Calculated properties

When Sc3BO6 [Cmc2_1] (evaluated at temperature T = 600 K) is calculated with r2SCAN, the Λ_median of heat-carrying phonons is 9.6 nm, the median speed of heat-carrying phonons is 4.2 km/s and the thermal-conductivity-weighted median phonon lifetime is 1.9 ps.
We ran r2SCAN+rVV10 on amorphous In55Ga45 oxide (remark: a learned potential made the glass; this method failed its lab check; its conductivities tend to be low) and found that its Allen-Feldman thermal conductivity at 100 K is 0.458 W/(m K), its Allen-Feldman thermal conductivity at 150 K is 0.606 W/(m K), its Allen-Feldman thermal conductivity at 200 K is 0.706 W/(m K), its Allen-Feldman thermal conductivity at 250 K is 0.776 W/(m K), its Allen-Feldman thermal conductivity at 400 K is 0.882 W/(m K) and its Allen-Feldman thermal conductivity at 500 K is 0.914 W/(m K).
When LiCeS2 [R-3m] is calculated with PET-OMat-S (machine-learned potential), the frequency of the highest optical mode at Γ in the computed cell is 255.5 cm⁻¹.
We ran r2SCAN on Al5Ga3O12 [P1] and found that its static dielectric constant κ is 13.5.
We ran r2SCAN on Tb5Ni2In4 [Pbam] and found that its bulk modulus B is 72 GPa.
When F-43m CuBr(100) on I-42d ZnGeAs2(100), fit 2 is calculated with r2SCAN+rVV10 with dielectric-dependent hybrid r2SCAN band edges (remark: not checked against measurements), the valence band discontinuity ΔEv (positive if higher in the film) is -0.59 eV and the conduction band discontinuity ΔEc (positive if higher in the film) is 1.11 eV.
We ran BEEF-vdW on Au6LiAg [Cmmm] and found that its volume is 18.1 Å^3/atom.
When Ba5OS4 [I4] is calculated with r2SCAN+rVV10, the Pugh ratio (K/G) is 1.75, the longitudinal speed of sound is 4.20 km/s, the transverse speed of sound is 2.39 km/s, the mean sound speed is 2.66 km/s, the Debye temperature (ΘD) is 253 K and the lower limit of lattice thermal conductivity is 0.51 W/(m K).
We ran r2SCAN on zirconium [Cmcm] and found that its magnetization M is 0.00 Bohr magnetons per atom.
When La6CN2 [P-1] is calculated with LDA, the density of states N(E) averaged over approximately EF ± 0.2 eV is 0.782 states/eV per atom.
When CaLaMnCrO6 [Pc] is calculated with r2SCAN+U (remark: without LO-TO splitting), the ω_max(Γ) is 758 cm⁻¹.
When HgCdTeSe [R3m] (evaluated at temperature T = 300 K) is calculated with r2SCAN+rVV10, the phononic part of the thermal conductivity is 0.91 W/(m K), the lattice contribution to thermal conductivity in the isotopically pure limit is 0.91 W/(m K), the κ_lat (grain size 100 nm) is 0.72 W/(m K), the lattice thermal diffusivity is 0.71 mm²/s, the isochoric heat capacity per unit volume is 1.28 MJ/(m³ K) and the anharmonic linewidth/frequency (heat-capacity-weighted, %) is 7.3.